First-principles data

[r²SCAN+rVV10] ordered MgTe0.8S0.2 (P3m1): conduction-band effective mass = 0.48 m0